| compound | symmetry | theory | constringence | variation of the optical absorption onset with polarisation [eV] | independent-particle electronic dielectric constant |
|---|---|---|---|---|---|
| K$_2$Zn$_3$Se$_4$ | Ibam | r2SCAN with independent particles and HSE06's gap | 12.7 | 0.07 | 4.99 |